Calculated properties

* PrTl (space group Pm-3m): DFT-r2SCAN 11 component of the elastic stiffness tensor in Voigt notation 66.8 GPa, 12 component of the elastic stiffness tensor in Voigt notation 51.3 GPa, 44 component of the elastic stiffness tensor in Voigt notation 32.2 GPa
* KBaCrCl6 (space group P-31c): r2SCAN+U+rVV10 valence band effective density of states N_v at 300 K 9.9e+20 per cm³, E(VB) − E(VB−1) in the spin channel of the valence-band maximum 0.00 eV, energy offset to the valence-band maximum of the other spin channel 0.00 eV
* AlBa2SiP (space group P2_1/m): HSE12 theoretical E_gap 0.83 eV
* Ba2Pd5P (space group I4mm): DFT-r2SCAN V/N 22.5 Å3/atom
* Ta2Ca2O7 (space group Cmc2_1): DFT-r2SCAN electronic part of the relative permittivity (ε_el) 4.17, ionic dielectric constant 62.7, optical refractive index 2.04, optical anisotropy Δn 0.066, optical reflectivity at photon energies below E_g 0.117, α_el 17.7 Å³ per formula unit
* Ta3Se4 (space group C2/m): DFT-r2SCAN (remark: metallic, and in good metals electrons carry most of the heat) B/G ratio 1.63, longitudinal sound velocity v_L 4.20 km/s, transverse elastic wave velocity v_t 2.44 km/s, mean sound speed 2.70 km/s, Debye temperature θ_D 297 K, minimum phonon thermal conductivity 0.69 W/(m K)
* GaReSi (space group P4/nmm): HSE06 + SOC σ_aa/τ at zero doping and T = 300 K 2.1e-05 ×10¹⁸ per Ω m s, σ_aa/τ at zero doping and T = 600 K 0.025 ×10¹⁸ per Ω m s, σ_aa/τ at zero doping and T = 900 K 0.34 ×10¹⁸ per Ω m s, undoped electrical conductivity over relaxation time along the c axis at 300 K 8e-06 ×10¹⁸ per Ω m s, undoped electrical conductivity over relaxation time along the c axis at 600 K 0.012 ×10¹⁸ per Ω m s, undoped electrical conductivity over relaxation time along the c axis at 900 K 0.18 ×10¹⁸ per Ω m s
* ilmenite-type TiSnO3 (space group R-3): MS2 net spin moment 0.00 Bohr magnetons per atom
* ZnCoTiP3O12 (space group R3c): DFT-HSE06 largest unsigned sphere-projected magnetic moment among cobalt sites 3.13 Bohr magnetons
* Hf(0001) on CaF2(110) (fluorite structure): r2SCAN+rVV10 (remark: this method failed a lab check: a work of adhesion's change between two substrates) work of separation W_sep 0.890 J/m2, min(W_sep, 2γ_metal) 0.893 J/m2, Young's contact angle 126 deg
* CrAlLa2S6 (space group P2_1/c): DFT-r2SCAN electron effective mass m* 1.10 m0
* Zr5As2Te4 (space group C2/m): DFT-r2SCAN theoretical E_gap 0.00 eV
* C14H24CoN2O15As4 (space group C2/c), on the lattice of C14H24CoN2O15P4: LDA+U theoretical E_gap 2.29 eV
* ZnRhNiV (space group P4mm): DFT-r2SCAN reflectivity at 450 nm 50 %, reflectivity at 550 nm 54 %, reflectivity at 633 nm 57 %, reflectivity at 650 nm 57 %
* SnInRh3S2 (space group R-3m): DFT-r2SCAN B/G ratio 1.97, longitudinal sound velocity v_L 4.95 km/s, transverse elastic wave velocity v_t 2.72 km/s, mean sound speed 3.03 km/s, Debye temperature θ_D 346 K, minimum phonon thermal conductivity 0.85 W/(m K)
* Fe2Pt5Ni (space group I4/mmm): EAM (force field) K_0 241 GPa